Computed values

formula, symmetry, method, result
La2MnP4Rh3, P-4m2, r2SCAN, energy above the ground-state hull 18 meV/atom; crystal binding energy relative to isolated atoms 5.29 eV per atom; N(EF) 0.36 per eV per atom; Sommerfeld constant without mass enhancement 8.5 mJ/(mol K²); density 7.36 g/cm3
Pb4Pt, P4/nbm, r2SCAN, energy above the ground-state hull 0.0 meV/atom; crystal binding energy relative to isolated atoms 3.56 eV per atom; N(EF) 0.47 per eV per atom; Sommerfeld constant without mass enhancement 5.50 mJ/(mol K²); density 12.33 g/cm3; energy of formation including the spin-orbit interaction -0.135 eV per atom